DFT results

Mn migration by the interstitial mechanism in TiO2 (P42/mnm) (rutile, charge +3, unpaired electrons: 4) was studied in r2SCAN meta-GGA, where its migration barrier Em in the [0 0 1] direction equals 0.57 eV and its three-dimensional diffusion barrier (upper limit) equals 1.10 eV. Rb2PaO4 (I4/mmm, No. 139) was studied in r2SCAN meta-GGA, where its ε2^inter(0.5 eV) equals 6.1, its ε2^inter(0.75 eV) equals 1.9, its ε2^inter(1 eV) equals 0.38, its ε2^inter(1.25 eV) equals 0.56, its ε2^inter(1.5 eV) equals 0.98 and its ε2^inter(2 eV) equals 1.1.